palmierite-type O<sub>8</sub>P<sub>2</sub>Sr<sub>3</sub>, H<sub>i</sub> defect, in the growth that favours it most by r²SCAN with HSE06 band edges => defect formation energy of the +1 charge state for E<sub>F</sub> at the valence band edge -2.03 eV, defect formation energy of the -1 charge state for E<sub>F</sub> at the valence band edge 7.54 eV
CuAgAu2 (space group P4/mmm) by r2SCAN => average QTAIM charge of Cu 0.38 e, average QTAIM charge of Ag 0.21 e, average QTAIM charge of Au -0.29 e
Ca(BC<sub>4</sub>N<sub>4</sub>)<sub>2</sub>·3H<sub>2</sub>O (space group P-1) by r²SCAN+rVV10 => bulk modulus divided by modulus of rigidity 1.20, longitudinal sound velocity v<sub>L</sub> 3.52 km/s, shear-wave speed c<sub>s</sub> 2.21 km/s, average sound velocity 2.43 km/s, Debye temperature θ<sub>D</sub> 304 K, amorphous limit of the lattice thermal conductivity 0.78 W/m·K
BaLi<sub>2</sub>O<sub>4</sub>Ti (space group I-42m) by r2SCAN => frequency of the lowest Γ-point optical mode (negative values denote imaginary frequencies) 140.5 1/cm
PS<sub>2</sub>ScSe<sub>2</sub> (space group P-1), at 600 K by r²SCAN+rVV10 => frequency at 50% cumulative lattice thermal conductivity 33 1/cm, frequency at 90% cumulative lattice thermal conductivity 89 1/cm
Co<sub>3</sub>V (space group Pm-3m), double counting: fixed, bands: r2scan, kelvin: 600 by r²SCAN+DMFT at 600 K with a fixed double counting, paramagnetic => band gap of the paramagnetic state from DMFT 0.0 eV, DMFT mass enhancement 1/Z 1.40, DMFT Sommerfeld coefficient C<sub>el</sub>/T per formula unit 8.6 mJ/(mol K²), DMFT persistent local moment 0.20 μB, largest single-axis instantaneous local moment from dynamical mean-field theory 1.81 μB
CdHg4SSe4 (space group I-4m2) by r²SCAN+SOC (remark: doubtful: it includes the strain energy of another functional's geometry) => ΔE<sub>f</sub> -0.37 eV atom⁻¹
RhCo2Pt2Al5 (space group P4/mmm) by PBEsol => B<sub>0</sub> 198 GPa